DFT results

Within PET-OMat-S (machine-learned potential), WPtGe (Pnma) is found to have a lowest q = 0 optical phonon frequency ν_opt (minus sign if imaginary) of 53.98 cm^-1.
Within r2SCAN, CoFeSi2Sr (I-4m2, tetragonal) (+2.25% biaxial strain in the (001) plane, other dimensions held) is found to have a lowest q = 0 optical phonon frequency ν_opt (minus sign if imaginary) of 138.3 cm^-1.
Within SevenNet-l3i5 (machine-learned potential), AgCuIn2Ni2 (P3m1, trigonal) is found to have a lowest q = 0 optical phonon frequency ν_opt (minus sign if imaginary) of 70.22 cm^-1.
Ba2CoIn (R3m, rhombohedral) was studied in r2SCAN, where its lowest q = 0 optical phonon frequency ν_opt (minus sign if imaginary) equals 40.70 cm^-1.
Within r2SCAN, Ti3Sn (Pm-3m) (+0.8% biaxial strain in the (001) plane) is found to have a lowest q = 0 optical phonon frequency ν_opt (minus sign if imaginary) of 156.9 cm^-1.
orthorhombic IrV (+1.2% uniaxial strain along [010]) was studied in SG4, where its lowest q = 0 optical phonon frequency ν_opt (minus sign if imaginary) equals 122.1 cm^-1.
Zr2Pt2GaBi (I-42d) was studied in PET-OMat-S (machine-learned potential), where its lowest q = 0 optical phonon frequency ν_opt (minus sign if imaginary) equals 81.53 cm^-1, its direction-averaged lattice contribution to the thermal conductivity at 300 K equals 7.380 W/(m K), its κ_lat ⊥ c at 300 K equals 7.546 W/(m K), its phonon thermal conductivity along the c-axis at 300 K equals 7.048 W/(m K) and its Tr(κL)/3 at 300 K with zero isotopic mass variance equals 7.449 W/(m K).
Within PBEsol, CuLuSe2 (P3m1) (on the lattice of CuGaSe2) is found to have a lowest q = 0 optical phonon frequency ν_opt (minus sign if imaginary) of 52.00 cm^-1.
Within PET-OMat-S (machine-learned potential), MoNb2Zn (P4/mmm, tetragonal) is found to have a lowest q = 0 optical phonon frequency ν_opt (minus sign if imaginary) of 126.0 cm^-1.
Within PET-OMat-S+D3(BJ) (machine-learned potential), S5SeSn2Zr (P3m1, trigonal) (+1.6% biaxial strain in the (0001) plane, other dimensions held) is found to have a lowest q = 0 optical phonon frequency ν_opt (minus sign if imaginary) of 17.14 cm^-1.
AgHg2BSe4 (I-4) (-1.6% biaxial strain in the (001) plane) was studied in r2SCAN, where its lowest q = 0 optical phonon frequency ν_opt (minus sign if imaginary) equals 11.95 cm^-1.
Within PBEsol, Br4Cl2HfNa2 (C2/m, monoclinic) (on the lattice of In2HfCl2Br4) is found to have a lowest q = 0 optical phonon frequency ν_opt (minus sign if imaginary) of -32.70 cm^-1, a mean high-frequency relative permittivity of 3.334 and a directionally averaged long-wavelength refractive index of 1.826.
ScAu2Zn (P4/mmm) was studied in MACE-MPA-0 (machine-learned potential), where its lowest q = 0 optical phonon frequency ν_opt (minus sign if imaginary) equals 60.32 cm^-1.
Within LDA, RuTaW2 (F-43m, cubic) is found to have a lowest q = 0 optical phonon frequency ν_opt (minus sign if imaginary) of 131.7 cm^-1.
BiFO2Pb (P21/m, monoclinic) (-0.75% uniaxial strain along [001]) was studied in PBEsol, where its lowest q = 0 optical phonon frequency ν_opt (minus sign if imaginary) equals 57.83 cm^-1, its mean high-frequency relative permittivity equals 5.089 and its directionally averaged long-wavelength refractive index equals 2.256.
Within PBEsol, Br6KNaPb2 (R3, rhombohedral) (+2.4% uniaxial strain along [1-100], other dimensions held) is found to have a lowest q = 0 optical phonon frequency ν_opt (minus sign if imaginary) of 38.60 cm^-1, a mean high-frequency relative permittivity of 4.200 and a directionally averaged long-wavelength refractive index of 2.049.
F6Se (Im-3m, cubic) (at 8 GPa) was studied in rVV10, where its lowest q = 0 optical phonon frequency ν_opt (minus sign if imaginary) equals -122.2 cm^-1.
Within PET-OMat-S (machine-learned potential), NiCuAl (Cmcm) (+2.4% biaxial strain in the (010) plane, other dimensions held) is found to have a lowest q = 0 optical phonon frequency ν_opt (minus sign if imaginary) of 48.29 cm^-1.
Within r2SCAN, NaBiSTe (R3m) is found to have a lowest q = 0 optical phonon frequency ν_opt (minus sign if imaginary) of 67.45 cm^-1.
Within PBEsol, CsF4TlZn (I4mm, tetragonal) (+1% uniaxial strain along [001]) is found to have a lowest q = 0 optical phonon frequency ν_opt (minus sign if imaginary) of 32.01 cm^-1, a mean high-frequency relative permittivity of 2.951, a directionally averaged long-wavelength refractive index of 1.718 and a refractive index difference ne − no of -0.047.
GaIrRhZn (F-43m, cubic) was studied in PBEsol, where its lowest q = 0 optical phonon frequency ν_opt (minus sign if imaginary) equals 161.9 cm^-1.
LaPdSi (P-6m2, hexagonal) (+1.2% uniaxial strain along [1-100]) was studied in r2SCAN, where its lowest q = 0 optical phonon frequency ν_opt (minus sign if imaginary) equals 95.88 cm^-1.
Cd3ZnSe3Te (Cm) (at 3 GPa) was studied in Stillinger-Weber (force field), where its lowest q = 0 optical phonon frequency ν_opt (minus sign if imaginary) equals 65.85 cm^-1.
Within r²SCAN+D3(BJ), ordered In0.5Ga0.5Te (P3m1, trigonal) (+1.2% biaxial strain in the (0001) plane) is found to have a lowest q = 0 optical phonon frequency ν_opt (minus sign if imaginary) of 16.76 cm^-1.
Ag2CdO4Si (I-42m, tetragonal) was studied in r2SCAN, where its lowest q = 0 optical phonon frequency ν_opt (minus sign if imaginary) equals 18.54 cm^-1.
Within PBEsol, InCu2Sn4 (R-3m) (+1% biaxial strain in the (11-20) plane) is found to have a lowest q = 0 optical phonon frequency ν_opt (minus sign if imaginary) of 52.99 cm^-1.
GeAs2 (Pa-3) was studied in PBEsol, where its lowest q = 0 optical phonon frequency ν_opt (minus sign if imaginary) equals 51.93 cm^-1.
InPdRhZn (F-43m, cubic) was studied in PBEsol, where its lowest q = 0 optical phonon frequency ν_opt (minus sign if imaginary) equals 139.0 cm^-1.
AlLiO8Se2 (C2/m, monoclinic) was studied in r²SCAN+D3(BJ), where its lowest q = 0 optical phonon frequency ν_opt (minus sign if imaginary) equals 137.4 cm^-1, its mean high-frequency relative permittivity equals 2.949 and its directionally averaged long-wavelength refractive index equals 1.717.
AgCsMgTe2 (I-4m2, tetragonal) (+1.5% uniaxial strain along [100]) was studied in PBEsol+D3(BJ)-ATM, where its lowest q = 0 optical phonon frequency ν_opt (minus sign if imaginary) equals 49.94 cm^-1, its mean high-frequency relative permittivity equals 6.648 and its directionally averaged long-wavelength refractive index equals 2.578.
Within PBEsol, CoRu5Ta2 (I4/mmm, tetragonal) (at 6 GPa) is found to have a lowest q = 0 optical phonon frequency ν_opt (minus sign if imaginary) of 70.30 cm^-1.
Cd4CsP3 (P4/mmm, tetragonal) was studied in PET-OMat-S (machine-learned potential), where its lowest q = 0 optical phonon frequency ν_opt (minus sign if imaginary) equals 29.88 cm^-1, its direction-averaged lattice contribution to the thermal conductivity at 300 K equals 0.839 W/(m K), its κ_lat ⊥ c at 300 K equals 1.112 W/(m K), its phonon thermal conductivity along the c-axis at 300 K equals 0.294 W/(m K) and its Tr(κL)/3 at 300 K with zero isotopic mass variance equals 0.843 W/(m K).